First-principles data

DFT-r2SCAN gives MgHg2ZnTe4 in P-4m2 a lowest optical phonon at the zone centre (negative if imaginary) of 23.05 cm⁻¹. PET-OMAD-S (machine-learned potential) gives Nb3WSe6 in R3, No. 146 (remark: doubtful: it relaxed to a cell whose proportions differ from the given one's by over 8%) a lowest optical phonon at the zone centre (negative if imaginary) of 90.66 cm⁻¹. DFT-r2SCAN predicts that Ga2AsBi in I-42d, No. 122 has a lowest optical phonon at the zone centre (negative if imaginary) of 49.91 cm⁻¹, a mean lattice thermal conductivity at 300 K of 10.45 W/(m K), a lattice thermal conductivity across the c axis at 300 K of 10.64 W/(m K), a lattice thermal conductivity along the c axis at 300 K of 10.07 W/(m K) and a mean lattice thermal conductivity at 300 K with a single isotope of each element of 10.51 W/(m K). DFT-r2SCAN gives YCu2Ga2 in I4/mmm, No. 139 a lowest optical phonon at the zone centre (negative if imaginary) of 99.60 cm⁻¹.